Calculated properties

Na4Mg3H10 (I4/mmm, tetragonal) by r2SCAN → G-modulus 28.5 GPa, modulus of elasticity in tension 67.8 GPa, Poisson ratio 0.19, density 1.47 g/cc, hydrostatic bulk modulus 36.2 GPa, elastic anisotropy (universal index) 0.05
YAsTe (Pnma, orthorhombic) by r2SCAN+rVV10 → G-modulus 48.1 GPa, modulus of elasticity in tension 118 GPa, Poisson ratio 0.23, density 6.42 g/cc, hydrostatic bulk modulus 71.4 GPa, elastic anisotropy (universal index) 0.25
BaMg2Sb2 (P-3m1, trigonal) by r2SCAN → G-modulus 27 GPa, modulus of elasticity in tension 67 GPa
LaY15Au16 (Fm-3m) by r2SCAN → G-modulus 33 GPa, modulus of elasticity in tension 89 GPa
BaErCuS3 (Cmcm, orthorhombic) by r2SCAN → G-modulus 33.5 GPa, modulus of elasticity in tension 84.9 GPa, Poisson ratio 0.27, density 5.65 g/cc, hydrostatic bulk modulus 60.3 GPa, elastic anisotropy (universal index) 1.0
Be2As2O7 (Cmmm, orthorhombic) by PBEsol → G-modulus 104 GPa, modulus of elasticity in tension 260 GPa
BaSrPdZn (R3m) by r2SCAN+rVV10 → G-modulus 8.5 GPa, modulus of elasticity in tension 22.8 GPa, Poisson ratio 0.34, density 4.72 g/cc, hydrostatic bulk modulus 22.5 GPa, elastic anisotropy (universal index) 2.0
ZrAl3-type Pd3In (I4/mmm) by r2SCAN → G-modulus 53.6 GPa, modulus of elasticity in tension 145 GPa, Poisson ratio 0.35, density 11.3 g/cc, hydrostatic bulk modulus 162 GPa, elastic anisotropy (universal index) 1.1
VMnB2 (Amm2) by r2SCAN → G-modulus 208 GPa, modulus of elasticity in tension 480 GPa, Poisson ratio 0.15, density 6.02 g/cc, hydrostatic bulk modulus 230 GPa, elastic anisotropy (universal index) 0.09
Y3Rh2Ge4 (C2/m, monoclinic) by r2SCAN → G-modulus 54.8 GPa, modulus of elasticity in tension 140 GPa, Poisson ratio 0.28, density 7.13 g/cc, hydrostatic bulk modulus 106 GPa, elastic anisotropy (universal index) 0.63
TiAgZn (P4/nmm, tetragonal) by r2SCAN → G-modulus 39.3 GPa, modulus of elasticity in tension 105 GPa, Poisson ratio 0.34, density 7.58 g/cc, hydrostatic bulk modulus 109 GPa, elastic anisotropy (universal index) 3.3
ScPd4Sn (C2/m, monoclinic) by r2SCAN → G-modulus 34.4 GPa, modulus of elasticity in tension 95.6 GPa, Poisson ratio 0.39, density 9.89 g/cc, hydrostatic bulk modulus 146 GPa, elastic anisotropy (universal index) 2.2